First-principles data

| Crystal | Space group | Functional | Result |
|---|---|---|---|
| Na7Sr8Mg9 | R-3m | r²SCAN | unit cell volume (hexagonal axes) 2577 Å³; number of formula units Z 3; volume per atom 35.79 Å³ |
| ZrTi2S2Se4 | C2 | r2SCAN+rVV10 | unit cell volume (18 atoms) 404.4 Å³ |